Computed values

crystal, space group, method, result
Ba3LaO4, C2/m, "r²SCAN, for its lowest face", γs 0.38 J m⁻²; work function Φ 2.72 eV
BaSc31S32, P4/mmm, "r²SCAN, for its lowest face", γs 0.35 J m⁻²